Calculated properties

PET-OMAD-S (machine-learned potential) run on Ti4SiN2 in Cmcm finished: cell volume V (Z = 4) = 330.6 Å³, volume per atom = 11.81 Å³
DFT (LDA) run on K4LiAg3Se4 in I-42m finished: cell volume V (Z = 2) = 561.6 Å³
DFT-PBEsol run on Ta3WNi2N in Fd-3m finished: cell volume V = 1480 Å³, number of atoms in the cell = 112
HISS run on RuAl2 in Fddd finished: cell volume V = 322.8 Å³, number of atoms in the cell = 24, volume per atom = 13.45 Å³
PET-MAD-S 1.6 (machine-learned potential) run on SnSi3 in P3m1 finished: cell volume V = 94.25 Å³, number of formula units Z = 1, volume per atom = 23.56 Å³
r2SCAN+rVV10 run on HfZrBr4F2 in P2/m finished: cell volume V (16 atoms) = 400.0 Å³
DFT-r2SCAN run on Ca3Pd4Zn4 in Immm finished: cell volume V (22 atoms) = 441.3 Å³
r2SCAN+rVV10 run on Sr3Ag6Sb5 in Pmmn finished: cell volume V = 703.4 Å³, number of atoms in the cell = 28
revPBE+D3 run on L21 Ni2VGa finished: cell volume V = 185.4 Å³, number of atoms in the cell = 16
DFT-HSE06 run on zinc oxide finished: cell volume V (Z = 2) = 48.14 Å³
DFT-PBEsol run on copper finished: cell volume V = 45.15 Å³, number of atoms in the cell = 4
BEEF-vdW run on AlZn3GaSe6 in R3m finished: cell volume V (hexagonal axes, Z = 3) = 797.0 Å³
r2SCAN+rVV10 run on chalcopyrite ZnSiSb2 finished: cell volume V = 433.8 Å³, number of formula units Z = 4
DFT-r2SCAN run on ZrSnO4 in Cmmm finished: cell volume V (12 atoms) = 150.2 Å³
DFT-HSE06 run on Ti2TaSn in P4/mmm finished: cell volume V = 71.85 Å³, number of atoms in the cell = 4
DFT-PBE run on ordered Ge1.5Si1.5N4 in R3 finished: cell volume V (hexagonal axes) = 447.3 Å³, number of atoms in the cell = 42